DFT results

RbCoRu2O8 (C2/m) was studied in r²SCAN, where its avg. spin mag. moment per Co integration sphere equals 2.53 μ_B.

CaMnRuO6 (P312) was studied in r²SCAN, where its avg. spin mag. moment per Mn integration sphere equals 2.40 μ_B.